HSE06 run on Cr3V4 in Cm, no. 8, (010) surface, 7.2 Å thin film finished: work function = 3.81 eV
r2SCAN run on Al5FeNi in Cmcm, no. 63, (001) surface, spin-unpolarized finished: work function = 3.78 eV
r2SCAN run on Sr2Pd2Al in Fdd2, (111) surface, ending in SrPd over Sr finished: work function = 2.61 eV
r²SCAN+rVV10 run on Cu2Se3SnTeZn in Cm, no. 8, (20-1) surface, outermost layer ZnSe2, subsurface Sn finished: work function = 5.34 eV
r2SCAN run on Fe2CoGe in F-43m, (100) surface, ending in half a plane of FeGe over FeCo finished: work function = 4.30 eV
r2SCAN run on CPbTi2 in P63/mmc, no. 194, (10-11) surface, outermost layer Pb, subsurface Ti and C finished: work function = 3.83 eV
r2SCAN run on NiPt3B2 in C2/m, (001) surface, ending in PtB over Ni finished: work function = 4.82 eV
r2SCAN run on Nb6Ru7 in R-3m, no. 166, (10-11) surface, 13.1 Å thin film finished: work function = 4.06 eV
r2SCAN run on BeRu7Ti6 in R-3, no. 148, (21-34) surface finished: work function = 3.91 eV
r2SCAN run on B3Mo3Ni in Cmcm, no. 63, (001) surface, outermost layer MoB, subsurface MoB and MoB finished: work function = 4.26 eV
LDA run on CoNiSi2 in P21, no. 4, (100) surface, 13.2 Å thin film finished: work function = 5.07 eV
r2SCAN run on cubic Laves phase HfW2, (210) surface finished: work function = 3.81 eV
r2SCAN run on LaY2Ni9 in R-3m, (0001) surface, ending in LaNi2 over 3 Ni finished: work function = 3.15 eV
r2SCAN run on indium monoxide in P63/mmc, no. 194, (10-10) surface finished: work function = 4.42 eV
r2SCAN run on PRbRh in P4/nmm, no. 129, (001) surface finished: work function = 2.51 eV
r2SCAN run on Ag4CaSb2 in R-3m, no. 166, (10-11) surface, outermost layer a half-occupied layer of Sb, subsurface Ag finished: work function = 4.25 eV
r²SCAN+rVV10 run on hexagonal Sb2Te, (01-11) surface finished: work function = 4.28 eV
r2SCAN run on BRh6Sn4 in P63/mmc, no. 194, (0001) surface, outermost layer 3 Rh, subsurface Sn finished: work function = 5.03 eV
r²SCAN+rVV10 run on PdSn in P63/mmc, (10-10) surface, 7.1 Å film finished: work function = 4.39 eV
r2SCAN run on GeV8W in R-3m, no. 166, (0001) surface finished: work function = 4.52 eV
r2SCAN run on Cu2Si2Th in I4/mmm, no. 139, (103) surface finished: work function = 3.78 eV
r²SCAN+rVV10 run on Al2Cu5 in R-3m, no. 166, (0001) surface, 14.3 Å thin film finished: work function = 4.98 eV
r2SCAN run on HfOZr in P21/c, no. 14, (100) surface, outermost layer Hf, subsurface O finished: work function = 3.43 eV
r2SCAN run on B4Pd7 in C2/c, no. 15, (111) surface finished: work function = 4.77 eV
r2SCAN run on GePt4Y, thin film exposing the (001) face, about 14 Å thick, orientation given in the ordered crystal's axes, with scandium in place of the outermost yttrium finished: work function = 4.29 eV
r2SCAN run on ordered Ta0.5Nb0.5 in Pm-3m, no. 221, (110) surface finished: work function = 4.69 eV
r2SCAN run on Al3Pd4Zn in P4/mmm, no. 123, (104) surface finished: work function = 4.82 eV
r2SCAN run on Mn2GeSi in P21, (10-2) surface finished: work function = 4.38 eV
r2SCAN run on Mg2Pd3Sn in P-3m1, (0001) surface, ending in half a plane of Sn over Pd finished: work function = 4.66 eV
r2SCAN run on Sc6Ir7Al16 in Fm-3m, (100) surface, ending in half a plane of Al over 4 Al and Sc finished: work function = 4.08 eV
r2SCAN run on N2SnY3 in P63/mmc, no. 194, (10-12) surface finished: work function = 3.07 eV
r2SCAN run on Ru2ScTa in P4/mmm, no. 123, (001) surface, outermost layer Ru, subsurface Ta finished: work function = 3.82 eV